DFT results

cubic MnRbCsF₆ (F4̄3m)
functional: PBEsol
largest single-site spin moment (m_max): 2.697 μB

tetragonal WCuAgTi (P4mm)
functional: r2SCAN
remark: doubtful
largest single-site spin moment (m_max): 0.609 μB

orthorhombic MnGaSr₂O₅F (Pmmm)
functional: HSEsol
remark: not the ground state
largest single-site spin moment (m_max): 2.521 μB

orthorhombic FeZnKF₆ (Imma)
functional: PBE+U
largest single-site spin moment (m_max): 4.420 μB